Within r2SCAN shifted to the HSE06 gap, beta-Cd₂(OH)₃Cl is found to have an optical absorption edge at 1 μm⁻¹ (direct transitions only) of 5.17 eV, a calculated absorption onset energy minus bandgap of 1.40 eV, an optical absorption edge at 10 μm⁻¹ (direct transitions only) of 5.68 eV, a 589 nm absorption coefficient due to k-conserving transitions of 0.00 per μm and an ideal solar cell efficiency for a 0.5 μm thick absorber with direct absorption only of 0.0 %.
tetragonal K₂UO₄ [I4/mmm] was studied in r2SCAN with spin–orbit coupling, where its energy separation between the VBM and the split-off band equals 1.56 eV, its spin-splitting energy ΔE (VB) equals 0.00 meV, its linear-in-k valence-band spin-splitting parameter equals 0.00 eV Å, its conduction-band spin splitting equals 0.00 meV and its conduction-band spin-splitting coefficient α equals 0.00 eV Å.
ScB₁₂/Ge(111) was studied in r²SCAN, where its interface energy per unit area equals 1.60 J/m2.
Within r²SCAN, the (100) facet of tetragonal Be₂Zn₃SSe₄ [I4̄m2] (slab thickness = 5.7 Å) is found to have a surface electron affinity of 3.78 eV.
Within r²SCAN, trigonal Ir₃Pd₁₃Sb₁₆ [P3̄m1] is found to have a heat of formation of -0.39 eV per atom.
Within r²SCAN, monoclinic Sr₂Al₂GeO₇ [P2₁] (remark: signs depend on the cell's orientation) is found to have a d34 of -0.1 pC/N and a d36 of 7.1 pC/N.
Within r²SCAN, hexagonal Hf₃Zr₂Ga₃ [P6₃/mcm] is found to have an electric field gradient (EFG) V_zz at hafnium nuclei of -16.7 ×10²¹ V/m², a Hf quadrupolar asymmetry parameter η_Q of 0.03, a modulus of the hafnium nuclear quadrupole coupling e²Qq/h of 1357 MHz, a highest ν_NQR(Hf) of 291 MHz, an electric field gradient (EFG) V_zz at zirconium nuclei of 1.08 ×10²¹ V/m² and a Zr quadrupolar asymmetry parameter η_Q of 0.00.
Sr2NiAsN [P4/mmm] was studied in HSE, where its calculated bandgap equals 0.00 eV.
Within MACE-MPA-0+D3(BJ) (machine-learned potential), monoclinic AlGa₃GeAs₂Se [Cm] is found to have a transverse sound velocity v_t of the polycrystalline aggregate of 2.393 km/s and a Θ_D (elastic) of 279.7 K.
Within r²SCAN, hexagonal CaPd₁₂ [P6/mmm] is found to have a minimum Pd–Pd interatomic distance of 2.59 Å and a minimum Ca–Pd interatomic distance of 3.03 Å.
Within r2SCAN with HSE06 band edges, As vacancy in Ga4As3P [P-43m] (in the growth that favours it most) is found to have a formation energy in the +3 charge state with the Fermi level at the valence band maximum of 2.22 eV, a formation energy in the +2 charge state with the Fermi level at the valence band maximum of 2.37 eV, a formation energy in the +1 charge state with the Fermi level at the valence band maximum of 2.24 eV, a formation energy in the 0 charge state with the Fermi level at the valence band maximum of 3.15 eV, a formation energy in the -1 charge state with the Fermi level at the valence band maximum of 3.64 eV and a formation energy in the -2 charge state with the Fermi level at the valence band maximum of 5.21 eV.
monoclinic CaPtH₂F₈ [C2/m] was studied in r2SCAN+rVV10, where its electron effective mass m_n* (density of states) equals 16 m0, its N_C (300 K) equals 1.5e+21 cm^-3, its energy separation between the two lowest conduction bands equals 0.11 eV, its m_h equals 7.9 m0, its hole DOS effective mass equals 8.2 m0 and its N_v at 300 K equals 5.9e+20 cm^-3.